DFT results

Calculations on NaGa4I5 (I4/m, No. 87) with r²SCAN+rVV10 shifted to the HSE06 gap yield a static index of refraction (electronic only) of 2.66, a high-frequency dielectric constant of 7.05, a refractive index at 589 nm of 3.05, a Δn (long-wavelength limit) of 0.077, a birefringence value (Δn) at λ = 589 nm of 0.182 and a lowest photon energy with direct absorption coefficient α_dir ≥ 1 μm⁻¹ of 2.25 eV.
With r²SCAN shifted to the HSE06 gap, we obtain for LaCrOS2 (Pnma) a static index of refraction (electronic only) of 2.68, a high-frequency dielectric constant of 7.20, a refractive index at 589 nm of 2.98, a Δn (long-wavelength limit) of 0.262, a birefringence value (Δn) at λ = 589 nm of 0.475 and a lowest photon energy with direct absorption coefficient α_dir ≥ 1 μm⁻¹ of 2.53 eV.
With r²SCAN+U+rVV10 shifted to the HSE06 gap, we obtain for CoInCl6 (C2, No. 5) a static index of refraction (electronic only) of 1.98, a high-frequency dielectric constant of 3.93, a refractive index at 589 nm of 2.06, a Δn (long-wavelength limit) of 0.056, a birefringence value (Δn) at λ = 589 nm of 0.064 and a V-number of 16.
Calculations on Rb2VBr4Cl2 (I4/mmm, No. 139) with r²SCAN+U+rVV10 shifted to the HSE06 gap yield a static index of refraction (electronic only) of 2.03, a high-frequency dielectric constant of 4.14, a refractive index at 589 nm of 2.36, a Δn (long-wavelength limit) of 0.089, a birefringence value (Δn) at λ = 589 nm of 0.346 and a lowest photon energy with direct absorption coefficient α_dir ≥ 1 μm⁻¹ of 2.15 eV.
Calculations on RbRuF5 (C2/c, No. 15) with r²SCAN shifted to the HSE06 gap yield a static index of refraction (electronic only) of 1.65, a high-frequency dielectric constant of 2.72, a refractive index at 589 nm of 1.71, a Δn (long-wavelength limit) of 0.110, a birefringence value (Δn) at λ = 589 nm of 0.204 and a lowest photon energy with direct absorption coefficient α_dir ≥ 1 μm⁻¹ of 2.56 eV.
Calculations on LiHoO2 (P21/c, No. 14) with r²SCAN shifted to the HSE06 gap yield a static index of refraction (electronic only) of 1.82, a high-frequency dielectric constant of 3.31, a refractive index at 589 nm of 1.85, a Δn (long-wavelength limit) of 0.023, a birefringence value (Δn) at λ = 589 nm of 0.026 and a V-number of 46.
With r²SCAN shifted to the HSE06 gap, we obtain for LaGaGe2O7 (P21/c, No. 14) a static index of refraction (electronic only) of 1.83, a high-frequency dielectric constant of 3.37, a refractive index at 589 nm of 1.86, a Δn (long-wavelength limit) of 0.053, a birefringence value (Δn) at λ = 589 nm of 0.055 and a V-number of 47.
Calculations on Cs2PdAs2 (Cmcm, No. 63) with r²SCAN+rVV10 shifted to the HSE06 gap yield a static index of refraction (electronic only) of 2.73, a high-frequency dielectric constant of 7.45, a refractive index at 589 nm of 4.08, a Δn (long-wavelength limit) of 0.274, a birefringence value (Δn) at λ = 589 nm of 1.750 and a lowest photon energy with direct absorption coefficient α_dir ≥ 1 μm⁻¹ of 2.01 eV.
With r²SCAN+rVV10 shifted to the HSE06 gap, we obtain for Ag(BF4)2 (C2/m) a static index of refraction (electronic only) of 1.54, a high-frequency dielectric constant of 2.39, a refractive index at 589 nm of 1.59, a Δn (long-wavelength limit) of 0.268, a birefringence value (Δn) at λ = 589 nm of 0.346 and a V-number of 14.
With r²SCAN+rVV10 shifted to the HSE06 gap, we obtain for AgCuIn2Te4 (I-4, No. 82) a static index of refraction (electronic only) of 3.14, a high-frequency dielectric constant of 9.83, a refractive index at 589 nm of 3.84, a Δn (long-wavelength limit) of 0.041, a birefringence value (Δn) at λ = 589 nm of 0.103 and a lowest photon energy with direct absorption coefficient α_dir ≥ 1 μm⁻¹ of 0.99 eV.
With r²SCAN shifted to the HSE06 gap, we obtain for Zr2Ni2GaBi (I-42d, No. 122) a static index of refraction (electronic only) of 4.60, a high-frequency dielectric constant of 21.1, a refractive index at 589 nm of 4.63, a Δn (long-wavelength limit) of 0.010, a birefringence value (Δn) at λ = 589 nm of 0.319 and a lowest photon energy with direct absorption coefficient α_dir ≥ 1 μm⁻¹ of 0.90 eV.
With r²SCAN shifted to the HSE06 gap, we obtain for K2UO2Se2 (C2/m, No. 12) a static index of refraction (electronic only) of 2.17, a high-frequency dielectric constant of 4.72, a refractive index at 589 nm of 2.52, a Δn (long-wavelength limit) of 0.465, a birefringence value (Δn) at λ = 589 nm of 0.957 and a lowest photon energy with direct absorption coefficient α_dir ≥ 1 μm⁻¹ of 2.32 eV.
With r²SCAN shifted to the HSE06 gap, we obtain for SnIrS (P21/c, No. 14) a static index of refraction (electronic only) of 3.95, a high-frequency dielectric constant of 15.6, a refractive index at 589 nm of 4.48, a Δn (long-wavelength limit) of 0.205, a birefringence value (Δn) at λ = 589 nm of 0.318 and a lowest photon energy with direct absorption coefficient α_dir ≥ 1 μm⁻¹ of 1.30 eV.
Calculations on Na8ZrP4 (Fd-3m, No. 227) with r²SCAN shifted to the HSE06 gap yield a static index of refraction (electronic only) of 2.44, a high-frequency dielectric constant of 5.97, a refractive index at 589 nm of 2.83, a lowest photon energy with direct absorption coefficient α_dir ≥ 1 μm⁻¹ of 2.47 eV, a calculated onset energy in excess of the band gap Eg of 0.36 eV and a lowest photon energy with direct absorption coefficient α_dir ≥ 10 μm⁻¹ of 2.65 eV.
Calculations on K3Nd2HoO6 (C2/m, No. 12) with r²SCAN shifted to the HSE06 gap yield a static index of refraction (electronic only) of 1.83, a high-frequency dielectric constant of 3.34, a refractive index at 589 nm of 1.86, a Δn (long-wavelength limit) of 0.085, a birefringence value (Δn) at λ = 589 nm of 0.092 and a V-number of 38.
With r²SCAN shifted to the HSE06 gap, we obtain for BiAlCrO6 (P42nm) a static index of refraction (electronic only) of 2.42, a high-frequency dielectric constant of 5.88, a refractive index at 589 nm of 2.69, a Δn (long-wavelength limit) of 0.082, a birefringence value (Δn) at λ = 589 nm of 0.132 and a lowest photon energy with direct absorption coefficient α_dir ≥ 1 μm⁻¹ of 2.31 eV.